Compound	Symmetry	System	Method	Remark	Result
Ag1 O4 V1 Zn1	I-4	missing Zn atom	hybrid DFT (HSE06)	-	(0/1-) defect level above the top of the valence band 0.63 eV; (0/1-) defect level below the bottom of the conduction band 3.14 eV; (1-/2-) defect level above the top of the valence band 1.56 eV; (1-/2-) defect level below the bottom of the conduction band 2.20 eV
zircon-type HfSiO4	-	P on the Si site paired with a missing Si atom	PBE0	P_Si–v_Si(-3) may not be converged; P_Si–v_Si can rearrange into a lower defect	(0/3-) defect level above the top of the valence band 3.24 eV